Calculated properties

rhombohedral InAl3Ga4N8 in R-3m / DFT (PBE) / cell volume V (hexagonal axes) 466.9 Å³ / number of atoms in the cell 48
orthorhombic LuCsF4 in C2221 / r2SCAN meta-GGA / cell volume V 419.3 Å³ / number of atoms in the cell 24
tetragonal TiZrSn2O6 in P4mm / r2SCAN meta-GGA / cell volume V (10 atoms) 137.4 Å³
orthorhombic CuCa2 in Pnma / DFT (PBEsol) / cell volume V 332.5 Å³ / number of atoms in the cell 12
rhombohedral GaScF6 in R-3 / DFT (PBE) / cell volume V (hexagonal axes, Z = 3) 357.1 Å³
cubic dipotassium disulfide (KS) in Fm-3m / PET-OMat-S (machine-learned potential) / cell volume V 274.8 Å³ / number of atoms in the cell 8 / volume per atom 34.35 Å³
tetragonal WCr3Sb8 in P422 / MACE-MPA-0 (machine-learned potential) / cell volume V (Z = 1) 251.6 Å³
tetragonal In5CoY in P4/mmm / r2SCAN meta-GGA / cell volume V 153.9 Å³ / number of formula units Z 1 / volume per atom 21.99 Å³
hexagonal ULi3O3N in P63/mmc / r2SCAN meta-GGA / cell volume V (16 atoms) 185.8 Å³ / volume per atom 11.61 Å³
rhombohedral CrCoBa3O6 in R-3c / PBE+U / cell volume V (hexagonal axes, Z = 6) 969.5 Å³
monoclinic Zn2NiLi6Si3 in Cc / r2SCAN meta-GGA / cell volume V (Z = 4) 609.6 Å³
tetragonal AlZn2AgTe4 in I-42m / DFT-LDA / cell volume V (Z = 2) 458.0 Å³ / volume per atom 28.62 Å³
orthorhombic PdIrLa2 in Amm2 / PET-MAD-S 1.6 (machine-learned potential) / cell volume V 192.9 Å³ / number of formula units Z 2
tetragonal Pd2SrSiAs in I4mm / HSE06 hybrid DFT / cell volume V 189.2 Å³ / number of formula units Z 2
monoclinic Ni3Pt2PdCo3Fe3 in Pm / DFT (PBEsol) / cell volume V (12 atoms) 142.5 Å³ / volume per atom 11.88 Å³
YScZnIn in F-43m / DFT (PBEsol) / cell volume V 350.3 Å³ / number of atoms in the cell 16
cubic VRbN2 in Fd-3m / r2SCAN meta-GGA / cell volume V (32 atoms) 559.8 Å³
tetragonal HgZn4S5 in I-4m2 / DFT (PBE) / cell volume V (20 atoms) 428.2 Å³ / volume per atom 21.41 Å³
tetragonal NbHfSi2As2 in P4mm / PET-OMat-S (machine-learned potential) / cell volume V 102.9 Å³ / number of formula units Z 1
trigonal Co3FeTi2 in P-3m1 / r2SCAN meta-GGA / cell volume V 75.96 Å³ / number of formula units Z 1
monoclinic ThAsO4Br in C2/m / r2SCAN meta-GGA / cell volume V (Z = 4) 494.5 Å³ / volume per atom 17.66 Å³
trigonal lanthanum orthoferrite (LaFeO3) in P31c / r2SCAN+U / cell volume V 255.0 Å³ / number of formula units Z 4
trigonal SnCr2Ge in P-3m1 / r2SCAN meta-GGA / cell volume V 999.8 Å³ / number of formula units Z 12 / volume per atom 20.83 Å³
monoclinic ZnSc2Si2 in C2/m / r2SCAN meta-GGA / cell volume V (20 atoms) 342.8 Å³
monoclinic V2Nb4CrSiO20 in P2 / r2SCAN meta-GGA / cell volume V (28 atoms) 360.6 Å³
orthorhombic B2Al2N3P in Pmm2 / DFT-LDA / cell volume V (8 atoms) 74.62 Å³
In3Al3N5As in P3m1 / PET-OMAD-S (machine-learned potential) / cell volume V (Z = 1) 174.8 Å³
tetragonal HfLaGe in I4/mmm / r2SCAN meta-GGA / cell volume V (Z = 4) 307.4 Å³
trigonal Ag2MgSrSi2 in P-3m1 / DFT (PBEsol) / cell volume V (6 atoms) 120.8 Å³
ReIn in P6/mmm / SCAN+rVV10 / cell volume V 119.1 Å³ / number of formula units Z 3
In2NP in P3m1 / DFT-LDA / cell volume V 79.10 Å³ / number of atoms in the cell 4
tetragonal Zr6PaGdO16 in I-4m2 / r2SCAN meta-GGA / cell volume V (48 atoms) 568.3 Å³